Computed values

Formula & Symmetry & System & Theory & Remark & Result \\
\hline
CdGa2O4 & P-42m & Ge substituting for Ga, 1 in 8 & DFT-LDA & doubtful: it includes the strain energy of another functional's geometry & substitutional energy 0.9 eV \\
Ta$_5$Sb & P2/m, no. 10 & - & SevenNet-l3i5 (machine-learned potential) & doubtful: it relaxed to a cell whose proportions differ from the given one's by over 8% & bulk modulus K 191 GPa \\